Calculated properties

La3CuGe3 [Imm2]
functional: r2SCAN+rVV10
work of adhesion to MgO(001) by r2SCAN+rVV10: 0.59 J/m²
wetting ratio with MgO(001) by r2SCAN+rVV10: 0.38